Simulation summary

triclinic C4H12FeN10S4 [#2]
functional: r²SCAN + SOC
valence-band spin splitting Δv: 0.00 meV
valence-band spin-splitting coefficient α: 0.00 eV Å
CB spin splitting: 0.00 meV
spin-splitting parameter α of the conduction band: 0.00 eV Å

monoclinic SrPTe3 [#14]
functional: r²SCAN+rVV10
calculated slope of the minimum direct gap vs. ln(V/V0): 0.40 eV
bulk modulus (K): 29.5 GPa

triclinic AuAgN4Te2 [#2], -0.75% [010] uniaxial strain
functional: HSE06+D3
lattice parameter a: 4.057 Å
lattice parameter b: 6.439 Å
length of lattice vector c: 8.673 Å
density: 4.568 g/cm3
mean distance to the closest neighbouring atom: 1.847 Å
shortest Te–X distance (X in the first shell): 2.563 Å

Ag2GaAlS4 [I-4], Si on Ga's site, in the growth that favours it most
functional: r²SCAN with HSE06 band edges
remark: further charges may be stable
formation energy at the VBM for charge state +1: -0.86 eV
formation energy at the VBM for charge state -1: 4.38 eV

CaO2 [I41/acd]
functional: hybrid DFT (HSE06)
calculated lowest direct bandgap: 5.17 eV

tetragonal BiLaSe [#129]
functional: r²SCAN+rVV10
reflectivity at 450 nm: 35 %
reflectivity at 550 nm: 42 %
reflectivity at 633 nm: 37 %
reflectivity at 650 nm: 40 %

Ca2Cu5Si3 [Ibam]
functional: DFT (r2SCAN)
ε1 at 633 nm: -11
imaginary permittivity ε″ at 633 nm: 12

monoclinic Co4FeGe [#12]
functional: DFT (r2SCAN)
remark: metallic, and in good metals electrons carry most of the heat
bulk-to-shear modulus ratio: 2.06
longitudinal wave speed cL: 5.86 km s⁻¹
shear wave velocity: 3.18 km s⁻¹
mean sound velocity vm: 3.55 km s⁻¹
Debye temperature TD: 468 K
theoretical minimum κL: 1.3 W/m-K

Y3RhIrPtZn3 [P-6]
functional: DFT (r2SCAN)
unsigned quadrupole coupling constant (QCC) of Zn: 6.56 MHz
position of the highest-frequency peak in the zinc NQR spectrum: 1.86 MHz

orthorhombic ZnSb (100)/cubic MgS (100) interface
functional: r²SCAN+rVV10
ideal work of separation: 0.23 J/m²
closest atomic contact across the interface: 3.17 Å
interface dipole potential step ΔV: 0.01 eV

tetragonal In3CuAs2Se2 [#115]
functional: r²SCAN+rVV10
volume-normalized absorption cross section of a small nanosphere in water (400–700 nm): 7.6 μm²/μm³
volume-normalized absorption cross section of a small nanosphere in water (700–1350 nm): 2.5 μm²/μm³

monazite-type CaSO4 [P21/c], neutral O vacancy (site 3 of 4), 24-atom cell, from the pure elements
functional: hybrid DFT (HSE06)
formation enthalpy: 2.88 eV

orthorhombic AlY6S4 [#63]
functional: hybrid DFT (HSE06)
calculated band gap: 0.00 eV

monoclinic In2CaF8 [#12]
functional: DFT (r2SCAN)
calculated band gap: 4.59 eV

monoclinic Cr2Nb2C3 (100) surface [#12], top layer C, then Nb and, on the other side, top layer Nb, then Cr
functional: DFT (r2SCAN)
surface energy γ̄ (mean of top and bottom surfaces): 3.15 J/m²
mean direction-averaged surface stress (tensile positive): -0.3 N/m

orthorhombic PtRuTi2 [#63]
functional: DFT (r2SCAN)
unscreened free-carrier plasma energy ħω_p: 3.69 eV
unscreened plasma energy (minimum over polarisation directions): 3.06 eV
lowest plasmon frequency: 12.99 eV
solar absorptance at zero transmittance: 43 %
visible light transmittance of a 10 nm film: 19 %
width of the photon-energy range with hyperbolic dispersion: 0.00 eV

YbPuRu2 [R-3m]
functional: DFT (r2SCAN)
Pu 5f orbital occupancy per atom: 5.3
normalized first moment of the occupied Pu 5f projected density of states about EF: -1.39 eV
Ru 4d orbital occupancy per atom: 7.2
normalized first moment of the occupied Ru 4d projected density of states about EF: -2.40 eV

olivine-type Ca2SiS4, point defect H(i)
functional: hybrid DFT (HSE06)
E(+/-) - E_VBM: 2.41 eV
E_CBM - E(+/-): 1.84 eV

tetragonal ZnAg6Mg2 [#136]
functional: DFT (r2SCAN)
unsigned quadrupole coupling constant (QCC) of Zn: 4.60 MHz
position of the highest-frequency peak in the zinc NQR spectrum: 1.38 MHz

Ti2SnO6 [P321]
functional: DFT (r2SCAN)
average volume per atom: 10.8 A^3/atom

monoclinic ZnBa2F6 [#14]
functional: DFT (r2SCAN)
energy separation ΔE to the next valence band: 0.00 eV

La3Ni4Ga2 [C2/m], -0.8% biaxial strain in the (100) plane
functional: rMS-RPBEl
density of electronic states g(E) within roughly 0.2 eV on either side of the Fermi level: 0.791 states/eV per atom

beta-YF3
functional: DFT (r2SCAN)
conduction-band effective mass: 3.20 m_e

trigonal SnInY [#156]
functional: DFT (r2SCAN)
DOS at EF with SOC: 0.08 per eV per atom